Within r2SCAN+rVV10 shifted to the HSE06 gap, K10Se4S (I4/m) is found to have a refractive index at long wavelengths of 1.80, an electronic permittivity of 3.23, a refractive index at 589 nm of 1.88, a birefringence at long wavelengths of 0.000, a birefringence at 589 nm of 0.000 and a Abbe number of 12.

LaRhAl4 (Pmma, no. 51) was studied in r2SCAN, where its states at the Fermi level per eV per atom of its element (La 5d) equals 0.53, its states at the Fermi level per eV per atom of its element (La 4f) equals 0.056, its states at the Fermi level per eV per atom of its element (Rh 4d) equals 0.15 and its states at the Fermi level per eV per atom of its element (Al 3p) equals 0.10.

Within r2SCAN with HSE06 band edges, chlorine on the oxygen site in SrVO2(SeO3)F (Pbca, no. 61) (growth environment most conducive to this defect, lattice site 8c (0.13, 0.61, 0.39)) is found to have a formation energy with Fermi level at valence band top (charge +1) of -0.86 eV, a formation energy with Fermi level at valence band top (charge 0) of 2.23 eV and a formation energy with Fermi level at valence band top (charge -1) of 5.74 eV.

Within r2SCAN+rVV10 and r2SCAN, KAs (P2_12_12_1, no. 19) is found to have a mean longitudinal polar phonon of 15 meV.

Within r2SCAN+rVV10 with HSE06 band edges, a gallium(II) sulfide/HfSSe heterobilayer (remark: this method failed a lab check: barrier for holes) is found to have a hole barrier from the lower sheet into the upper of 0.635 eV.

A cadmium-on-zinc antisite in Cd4ZnSe5 (R3m, no. 160) (in the growth regime where the defect forms most readily) was studied in r2SCAN+rVV10 with HSE06 band edges (remark: Its formation energy is below zero at every Fermi level, so either the crystal takes up this defect in bulk, or a competing phase that would limit it isn't listed), where its formation energy with Fermi level in mid gap equals -0.24 eV.

Within r2SCAN+U, beta-Mn2GeO4 is found to have a field gradient Vzz (Ge) of 7.20 ×10²¹ V/m², a field gradient's asymmetry (Ge) of 0.04, a quadrupole coupling size (Ge) of 34.1 MHz and a highest NQR line (Ge) of 5.69 MHz.

Sc4Zr5 (I4/mmm, no. 139) was studied in r2SCAN, where its field gradient Vzz (Sc) equals 0.13 ×10²¹ V/m², its field gradient's asymmetry (Sc) equals 0.35, its quadrupole coupling size (Sc) equals 0.697 MHz and its highest NQR line (Sc) equals 0.147 MHz.

LuS2 (P21/c) was studied in r2SCANh, where its volume equals 19.1 Å³/atom.

Within HSE06, Rb2Th2S5 (Cmce, no. 64) is found to have a computed least direct gap of 1.99 eV, a computed band gap with spin-orbit coupling of 1.85 eV and a computed least direct gap with spin-orbit coupling of 1.86 eV.

Within r2SCAN+rVV10, GeAs (R3m, no. 160) is found to have a mean Bader charge (Ge) of 0.32 e and a mean Bader charge (As) of -0.32 e.

TiFeCo6 (P4/mmm) was studied in HSE06, where its computed band gap equals 0.00 eV.

Within r2SCAN+U, ZnFeP2O7 (P-1, no. 2) is found to have an energy above hull of 6 meV/atom and a density of 4.02 g/cm³.

Within r2SCAN, Li2EuGeS4 (I-42m, no. 121) is found to have a quadrupole coupling size (Eu) of 31.6 MHz, a highest NQR line (Eu) of 9.48 MHz, a field gradient Vzz (Ge) of 0.73 ×10²¹ V/m², a field gradient's asymmetry (Ge) of 0.00, a quadrupole coupling size (Ge) of 3.45 MHz and a highest NQR line (Ge) of 0.576 MHz.

Within r2SCAN, CoO (R-3m, no. 166) is found to have a slowest magnon speed of 22 km/s.

PbIn2O4 (Fd-3m, no. 227) was studied in PBEsol, where its computed smallest direct gap equals 2.249 eV.

Within r2SCAN, Cu2Au3Zn4 (Immm) is found to have a field gradient Vzz (Cu) of -1.09 ×10²¹ V/m², a field gradient's asymmetry (Cu) of 0.55, a quadrupole coupling size (Cu) of 5.78 MHz, a highest NQR line (Cu) of 3.03 MHz, a field gradient Vzz (Zn) of 4.10 ×10²¹ V/m² and a field gradient's asymmetry (Zn) of 0.98.

Within r2SCAN, Sc2Co3Ni (R-3m, no. 166) is found to have a mean Bader charge (Sc) of 1.48 e, a mean Bader charge (Co) of -0.69 e and a mean Bader charge (Ni) of -0.90 e.

Within r2SCAN, LiSiS2 (P2/m, no. 10) is found to have a mean Bader basin volume (Li) of 3.8 Å³, a mean Bader basin volume (Si) of 9.0 Å³ and a mean Bader basin volume (S) of 31.1 Å³.

A randomly substituted solid solution of ZnSiAsP (I-42d, no. 122) was studied in r2SCAN, where its formation energy equals -0.33 eV/atom.

Fluorine on the selenium site in AgBiP2Se6 (R-3, no. 148) (18f position, fractional coordinates 0.0, 0.37, 0.63, synthesis conditions most favouring the defect) was studied in r2SCAN+rVV10 with HSE06 band edges, where its formation energy with Fermi level in mid gap equals 0.96 eV.

Within r2SCAN, Ba3Sr3AgIn2 (P-62m, no. 189) is found to have a formation energy of -0.27 eV/atom.

Within HSE06 + SOC, p-type transport in CaYCuSeS2 (Cmcm, no. 63) is found to have a highest power factor over relaxation time (300 K) of 11 ×10¹⁰ W/(m K² s), a highest power factor over relaxation time (600 K) of 27 ×10¹⁰ W/(m K² s) and a highest power factor over relaxation time (900 K) of 40 ×10¹⁰ W/(m K² s).

PbHgSeTe (P3m1, no. 156) was studied in r2SCAN, where its formation energy equals -0.25 eV/atom.

Within r2SCAN, Fr2RbYF6 (Fm-3m, no. 225) is found to have a mean electron effective mass of 0.43 m_e.

Within r2SCAN+rVV10, PtHBr (Ama2) is found to have a quadrupole coupling size (Br) of 278 MHz and a highest NQR line (Br) of 142 MHz.

Within r2SCAN+U, Sr3Fe2(SeO3)6 (R-3c, no. 167) (absolute temperature 600 K) is found to have a frequency below which heat is carried (50%) of 41 cm-1 and a frequency below which heat is carried (90%) of 88 cm-1.

P-type transport in AgInTe2 (P-4m2, no. 115) was studied in HSE06 + SOC, where its Seebeck coefficient at 600 K (doping 1e+18 per cm³) equals 488 μV/K, its Seebeck coefficient at 600 K (doping 1e+19 per cm³) equals 332 μV/K, its Seebeck coefficient at 600 K (doping 1e+20 per cm³) equals 165 μV/K and its Seebeck coefficient at 600 K (doping 1e+21 per cm³) equals 63 μV/K.

Within r2SCAN, BaSrAuGe3 (Fmmm, no. 69) is found to have an interband ε2 (0.5 eV) of 19, an interband ε2 (0.75 eV) of 30, an interband ε2 (1 eV) of 22, an interband ε2 (1.25 eV) of 15, an interband ε2 (1.5 eV) of 13 and an interband ε2 (2 eV) of 20.

Gd3CuSnS7 (P6_3, no. 173) (absolute temperature 300 K) was studied in r2SCAN, where its frequency below which heat is carried (50%) equals 33 cm-1 and its frequency below which heat is carried (90%) equals 79 cm-1.

Sc2Te2Se (Cc, no. 9) (+4.5% [010]/[001] shear strain) was studied in r2SCAN, where its computed smallest direct gap equals 0.846 eV.

Conduction electrons in Lu2O2(O2) (C2/m, no. 12) was studied in r2SCAN + SOC, where its highest power factor over relaxation time (300 K) equals 18 ×10¹⁰ W/(m K² s), its highest power factor over relaxation time (600 K) equals 39 ×10¹⁰ W/(m K² s) and its highest power factor over relaxation time (900 K) equals 50 ×10¹⁰ W/(m K² s).